At the DFT-r2SCAN level, CrMn2GaN [P4/mmm] (remark: metallic, and in good metals electrons carry most of the heat) shows a B/G of 1.67, a longitudinal sound velocity of 5.77 km s⁻¹, a transverse speed of sound of 3.33 km s⁻¹, an average sound velocity of 3.70 km s⁻¹, a T_Debye of 476 K and a theoretical minimum κL of 1.3 W/mK.
According to DFT-r2SCAN, Nb5RuIr4 [P4/mmm] (remark: metallic, and in good metals electrons carry most of the heat) has a B/G of 3.07, a longitudinal sound velocity of 5.23 km s⁻¹, a transverse speed of sound of 2.49 km s⁻¹, an average sound velocity of 2.80 km s⁻¹, a T_Debye of 333 K and a theoretical minimum κL of 0.90 W/mK.